First-principles data

Sc2NiSb (Amm2); PBEsol+DMFT; Sommerfeld coefficient γ: 5.528 mJ/(mol K²)
LiMgLa2Ru2Si4 (C222), +1.5% biaxial strain in the (001) plane; PBEsol+DMFT; Sommerfeld coefficient γ: 18.51 mJ/(mol K²)
CrIrTe (Cmcm), +3.6% shear strain between [010] and [001]; PBEsol+DMFT; Sommerfeld coefficient γ: 3.444 mJ/(mol K²)
Ta3Cr2MoCo3Pt3 (P-1); PBEsol+DMFT; Sommerfeld coefficient γ: 41.40 mJ/(mol K²)
VS2 (Cmce); PBEsol+DMFT; Sommerfeld coefficient γ: 11.091 mJ/(mol K²)
NbWB (Cmcm); PBEsol+DMFT; Sommerfeld coefficient γ: 2.481 mJ/(mol K²)
Sc5RhAu4 (P4/mmm); PBEsol+DMFT; Sommerfeld coefficient γ: 16.35 mJ/(mol K²)
ordered Be2Zr0.5Ti0.5 (Immm); PBEsol+DMFT; Sommerfeld coefficient γ: 4.062 mJ/(mol K²)
V6Pb2O (P-3m1); PBEsol+DMFT; Sommerfeld coefficient γ: 17.964 mJ/(mol K²)
CoFeAs (P4/nmm); PBEsol+DMFT; Sommerfeld coefficient γ: 77.76 mJ/(mol K²)
YRu2P2 (I4/mmm); PBEsol+DMFT; Sommerfeld coefficient γ: 4.955 mJ/(mol K²)
Ti2Ag3Al3 (Pmmm); PBEsol+DMFT; Sommerfeld coefficient γ: 18.800 mJ/(mol K²)
Y2Ru4BCP2 (C2/m); PBEsol+DMFT; Sommerfeld coefficient γ: 12.53 mJ/(mol K²)
NiBiNO (P4/nmm), at 12 GPa; PBEsol+DMFT; Sommerfeld coefficient γ: 2.268 mJ/(mol K²)
V (Im-3m); PBEsol+DMFT; Sommerfeld coefficient γ: 5.553 mJ/(mol K²); vs lab value: Sommerfeld coefficient = 9.8 mJ/(mol K²) (bcc)
Ru2Ni3 (C2/m); PBEsol+DMFT; Sommerfeld coefficient γ: 28.405 mJ/(mol K²)